PBEsol+SOC run on Sc2AgGa3 (space group P3m1) finished: density of states within about 0.2 eV of the Fermi level = 0.297 states/eV per atom